## MnTiSe2 (space group P-6m2)
r2SCAN results
magnetic moment: 0.0 μ_B/atom

## B1 lithium chloride
r2SCAN0 results
magnetic moment: 0.0 μ_B/atom

## Sc4GeS3 (space group R-3m)
r2SCAN results
magnetic moment: 0.0 μ_B/atom

## SrCaLa2CoTe2O12 (space group R3)
r2SCAN results
magnetic moment: 0.2 μ_B/atom